Simulation summary

lanthanum sesquioxide [#60] / DFT (r2SCAN) / net magnetic moment 0.00 μB per formula unit
K2CrCl2Br2 [I4/mmm] / TASK (remark: another spin order may be lower) / total magnetic moment per formula unit 4.00 μB
Fe3Ga [#139] / DFT (PBEsol) / total spin moment 5.89 μB/formula unit
TaFe [Pm-3m] / SCAN+rVV10 / total spin moment per formula unit 1.00 μB
Y3RhSi3 [#12] / DFT (r2SCAN) / magnetic moment 0.00 μB/formula unit
Co2VGa [#225] / DFT (PBEsol) / magnetic moment 2.0 μB/formula unit
lithium aluminum disulfide [#122] / hybrid DFT (HSE06) / magnetic moment per formula unit 0.00 μB
ζ-Nb4C3 / DFT (r2SCAN) / total magnetic moment 0.00 μB per formula unit